SrTeO3·H2O (P2_1/c) by r2SCAN+rVV10 → closest H–O contact distance 0.99 angstrom, closest Te–O contact distance 1.87 angstrom, closest Sr–O contact distance 2.50 angstrom
Tl2WCl2F4 (C2/m) by r2SCAN+U → closest W–F contact distance 1.95 angstrom, closest W–Cl contact distance 2.45 angstrom, closest Tl–F contact distance 2.93 angstrom
LaCu5Zn7 (Imm2) by r²SCAN → distance between nearest copper atoms 2.43 angstrom, closest Cu–Zn contact distance 2.51 angstrom, distance between nearest zinc atoms 2.61 angstrom, closest La–Zn contact distance 3.06 angstrom
sulvanite Cu3NbSe4 (P-43m) by r²SCAN → closest Cu–Se contact distance 2.45 angstrom, closest Nb–Se contact distance 2.45 angstrom
K2MgZn3F12 (R-3m) by r²SCAN → closest Zn–F contact distance 1.91 angstrom, closest Mg–F contact distance 1.97 angstrom, closest K–F contact distance 2.80 angstrom
Tl8NpSe6 (R-3) by r2SCAN+rVV10 → closest Np–Se contact distance 2.85 angstrom, closest Tl–Se contact distance 2.95 angstrom
Cu2Au6Zn (C2/m) by r²SCAN → closest Au–Zn contact distance 2.63 angstrom, closest Cu–Au contact distance 2.71 angstrom
V4PtGa (Cmc2_1) by r²SCAN → distance between nearest vanadium atoms 2.51 angstrom, closest V–Pt contact distance 2.61 angstrom, closest V–Ga contact distance 2.63 angstrom
RbMnRhAs2 (I-4m2) by r²SCAN → closest Mn–As contact distance 2.45 angstrom, closest Rh–As contact distance 2.45 angstrom, closest Rb–As contact distance 3.56 angstrom
Y4Pd3Sn (Pmm2) by r²SCAN → closest Y–Pd contact distance 2.85 angstrom, closest Pd–Sn contact distance 2.89 angstrom
Ba3SrSi8O8N8 (P1) by r²SCAN → closest Si–O contact distance 1.61 angstrom, closest Si–N contact distance 1.73 angstrom, closest Sr–O contact distance 2.50 angstrom, closest Ba–O contact distance 2.60 angstrom
NiRh5Pt6 (Immm) by r²SCAN → closest Ni–Pt contact distance 2.69 angstrom, closest Rh–Pt contact distance 2.69 angstrom, distance between nearest rhodium atoms 2.71 angstrom